r²SCAN+rVV10 predicts that PaF5 (space group I4/m) has a shear modulus of 16.5 GPa, a Young's modulus of elasticity of 42.0 GPa, a lateral contraction ratio ν of 0.27, a mass density of 6.00 g/cm^3, a B of 23.8 GPa and an A$_U$ of 16. Experiment gives PaF5 (tetragonal, I-42d) a density of 6.28 g/cm³.
r2SCAN gives trigonal N$_2$SbZr$_2$ (space group P$\bar{3}$m1) a shear modulus of 36 GPa and a Young's modulus of elasticity of 100 GPa.
r²SCAN+U gives rhombohedral B₄ErFe₃O₁₂ (space group R32) a shear modulus of 62.7 GPa, a Young's modulus of elasticity of 169 GPa, a lateral contraction ratio ν of 0.35, a mass density of 4.77 g/cm^3, a B of 176 GPa and an A$_U$ of 1.7.
r2SCAN gives Y3Zn2Al9 (space group Immm) a shear modulus of 51.7 GPa, a Young's modulus of elasticity of 128 GPa, a lateral contraction ratio ν of 0.24, a mass density of 4.03 g/cm^3, a B of 82.2 GPa and an A$_U$ of 0.23.
r2SCAN gives orthorhombic Ga$_2$MoTi$_3$ (space group Cmmm) a shear modulus of 73 GPa and a Young's modulus of elasticity of 188 GPa.
r2SCAN predicts that Co3CuN (space group Pm-3m) has a shear modulus of 100 GPa and a Young's modulus of elasticity of 261 GPa.
r2SCAN predicts that monoclinic indium vanadate (space group C2/m) has a shear modulus of 41.5 GPa, a Young's modulus of elasticity of 113 GPa, a lateral contraction ratio ν of 0.36, a mass density of 4.60 g/cm^3, a B of 131 GPa and an A$_U$ of 1.4. In the lab, InVO4 (CrVO4-type, Cmcm) shows a bulk modulus of 69 GPa. In the lab, InVO4 (phase not stated) shows a density of 4.61 g/cm³ (crystalline phase).
r²SCAN+rVV10 predicts that Cs2Pt3Se4 (space group Fmmm) has a shear modulus of 11 GPa and a Young's modulus of elasticity of 28 GPa.